At the HSE06 hybrid DFT level, the lutetium zinc arsenide LuZn₃As₃ (space group P6₃/mmc) shows a conventional cell volume of 298.3 Å³, a number of formula units Z of 2 and a volume per atom of 21.31 Å³.
According to MACE-MPA-0 (machine-learned potential), La3Pt3InSn2 (space group Amm2) has a volume of the conventional unit cell of 437.1 Å³ and a number of formula units Z of 2.
At the HSE06 hybrid DFT level, ZrTi2Pd3Zn6 (space group Imm2) shows a cell volume (Z = 2) of 364.9 Å³ and a volume per atom of 15.21 Å³.
At the RPBE level, In2AlAs3 (space group P3m1) shows a unit cell volume (6 atoms) of 172.2 Å³.